Simulation summary

LuWO4 in Cmmm, No. 65
functional: r2SCAN-L
unit cell volume: 152.3 Å³
number of atoms in the cell: 12

fluorite-type SrCl2 in Fm-3m
functional: MS0
cell volume V (12 atoms): 347.0 Å³

NbNi5 in F-43m
functional: DFT (PBEsol)
cell volume (Z = 4): 276.1 Å³

alpha-rhodium(III) oxide
functional: DFT (PBEsol)
volume of the unit cell (hexagonal axes): 312.3 Å³
number of formula units Z: 6